Simulation summary

With DFT-r2SCAN, we obtain for Ni$_3$Te$_4$ in P$\bar{3}$m1, No. 164 a unit cell volume of 144.9 Å³, a number of formula units Z of 1 and a volume per atom of 20.70 Å³. With DFT-r2SCAN, we obtain for wurtzite-derived Mg$_2$PN$_3$ a unit cell volume (24 atoms) of 258.7 Å³. With DFT-r2SCAN, we obtain for CrRbSe$_2$ in R$\bar{3}$m, No. 166 a unit cell volume (hexagonal axes, Z = 3) of 298.0 Å³. With r2SCAN+rVV10, we obtain for BiBaPo$_3$ in P4/nmm, No. 129 a unit cell volume (Z = 2) of 384.5 Å³. With DFT-HSE06, we obtain for FeVO3(OH) in Cc a unit cell volume of 252.8 Å³ and a number of formula units Z of 4. Calculations on SnInRhBa in R3m, No. 160 with DFT-r2SCAN yield a unit cell volume (hexagonal axes) of 342.0 Å³ and a number of atoms in the cell of 12. Calculations on HgCd$_2$Se$_3$ in Cc, No. 9 with HSEsol yield a unit cell volume of 673.5 Å³ and a number of atoms in the cell of 24. Calculations on Sn$_4$PdK$_4$ in F$\bar{4}$3m, No. 216 with DFT-r2SCAN yield a unit cell volume of 1166 Å³ and a number of atoms in the cell of 36. With PET-MAD-S 1.6+D3(BJ) (machine-learned potential), we obtain for AlGa$_2$ScN$_4$ in I$\bar{4}$, No. 82 a unit cell volume of 187.8 Å³ and a number of atoms in the cell of 16. With DFT-r2SCAN, we obtain for AlIn$_2$Pt$_3$Zr$_3$ in Amm2, No. 38 a unit cell volume (18 atoms) of 342.2 Å³. With optB88-vdW, we obtain for TiO$_2$-II a unit cell volume of 124.6 Å³ and a number of atoms in the cell of 12. With MACE-MPA-0 (machine-learned potential), we obtain for MnRuPtNi9 in P4mm a unit cell volume of 142.0 Å³ and a number of atoms in the cell of 12. With DFT-r2SCAN, we obtain for Y3Cu3PdGa4 in Imm2 a unit cell volume (22 atoms) of 398.2 Å³. Calculations on IrCaSi$_3$ in I4mm, No. 107 with DFT-r2SCAN yield a unit cell volume (Z = 2) of 173.0 Å³ and a volume per atom of 17.30 Å³. With PET-MAD-S 1.6 (machine-learned potential), we obtain for HgCdK$_2$Sb$_2$ in P$\bar{6}$m2, No. 187 a unit cell volume (6 atoms) of 205.7 Å³. Calculations on LiY5Mo2O12 in Cm with r2SCAN+U yield a unit cell volume (Z = 2) of 507.6 Å³.